| formula | space group | functional | volume of the conventional unit cell [Å³] | number of formula units Z |
|---|---|---|---|---|
| WCdSe4 | Pnc2 | GGA-PBEsol | 271.2 | 2 |